Computed values

Formula & Symmetry & Theory & Strongest infrared line [cm-1] & Strongest infrared line's intensity [km/mol] & Total infrared intensity [km/mol] & Highest polar longitudinal frequency [cm-1] \\
\hline
orthorhombic PbSc$_{2}$S$_{4}$ & Pnma & r²SCAN & 276 & 862 & 5935 & 385 \\